formula  symmetry  theory  remark  result
Ni$_2$Ag$_3$  R$\bar{3}$m, #166  EAM (force field)  -  unit cell volume (hexagonal axes) 226.4 Å³; number of formula units Z 3
Sc$_3$Al$_3$WO$_{12}$  R3, #146  DFT-r2SCAN  -  cell volume (hexagonal axes) 596.9 Å³; number of atoms in the cell 57
Li$_6$AcSb$_3$  R$\bar{3}$m, #166  r2SCAN+rVV10  -  cell volume (hexagonal axes, Z = 6) 1295 Å³; volume per atom 21.58 Å³
alpha-Sn  -  GFN1-xTB (tight binding)  -  cell volume 275.4 Å³; number of atoms in the cell 8
HgZn3S4  Cm  MACE-MPA-0 (machine-learned potential)  -  unit cell volume (16 atoms) 349.4 Å³
α-LiZnPO$_4$  -  BLYP  -  cell volume V 2869 Å³; number of atoms in the cell 224; volume per atom 12.81 Å³
KAuI4  P21/c  r2SCAN+rVV10  -  unit cell volume 925.2 Å³; number of atoms in the cell 24
VAu  P4/nmm, #129  DFT-r2SCAN  doubtful  cell volume (Z = 2) 62.05 Å³
TaReS$_2$Se$_2$  P$\bar{6}$m2, #187  PBE+D3(BJ)  -  cell volume 115.8 Å³; number of formula units Z 1
Y$_2$ZrN$_3$  C2/m, #12  HSEsol  -  volume of the unit cell 158.2 Å³; number of atoms in the cell 12
InGaAl5As7  #160  DFT-HSE06  -  conventional cell volume (hexagonal axes) 994.7 Å³; number of formula units Z 3
Pu2Pt2Sn  P4/mbm  PET-OMat-S (machine-learned potential)  -  unit cell volume 226.1 Å³; number of formula units Z 2